r²SCAN predicts that MgAl30O45 [R3, #146] has a total spin moment of 0.00 μB/formula unit.
r²SCAN predicts that Ta3GaC2 [P-3m1, #164] has a total spin moment of 0.00 μB/formula unit.
HSE06 predicts that Mg4TeSe2S [Pmn21, #31] has a total spin moment of 0.00 μB/formula unit.
r²SCAN gives TaW3N6 [P-31m] a total spin moment of 0.00 μB/formula unit.
r2SCAN+rVV10 predicts that Sr3Hg2 [P4/mbm, #127] has a total spin moment of 0.00 μB/formula unit.
r²SCAN gives TaNTe [P4/nmm, #129] a total spin moment of 0.00 μB/formula unit.
r2SCAN+U gives Ca2CoSi2O7 [P-421m, #113] a total spin moment of 0.00 μB/formula unit.
r²SCAN gives Ag3In4AsS6 [R3, #146] a total spin moment of 0.00 μB/formula unit.
MS-PBEl gives Mn4Fe4Pt [I4/mmm] (remark: another spin order may be lower) a total spin moment of 13.41 μB/formula unit.
r2SCAN+rVV10 gives Mn2N [P-31m, #162] (remark: other calculations of this phase find no net moment) a total spin moment of 4.99 μB/formula unit.
r2SCAN+U+rVV10 predicts that Be3Mn2O5 [Cmc21, #36] has a total spin moment of 0.00 μB/formula unit.
r2SCAN+rVV10 predicts that MgSn3 [Pm-3m] has a total spin moment of 0.00 μB/formula unit.
r2SCAN+rVV10 gives H6B8O15 [Aem2, #39] a total spin moment of 0.00 μB/formula unit.
r2SCAN+U gives Sr2La2CoFeO8 [Pm, #6] a total spin moment of 0.00 μB/formula unit.
HSE06 predicts that Fe7Co [Pmmm] has a total spin moment of 21.21 μB/formula unit.
HSEsol predicts that CePb2TaO6 [R3, #146] (remark: another spin order may be lower) has a total spin moment of 1.0 μB/formula unit.